Crystal  Space group  Case  Method  CBM effective mass [m₀]
cubic LiCs3F4  Pm-3m  -  DFT-PBE  0.58
rhombohedral AlInN2  R3m  -1.6% biaxial strain parallel to (0001)  DFT-PBEsol  0.13
trigonal GaScYN3  P3m1  -  rVV10  0.37
rhombohedral Ge3Sn2SiN8  R-3m  -  DFT-PBE  0.15